crystal & theory & volume per atom [Å^3/atom] \\
\hline
half-Heusler CoZrSb & r2SCAN meta-GGA & 19 \\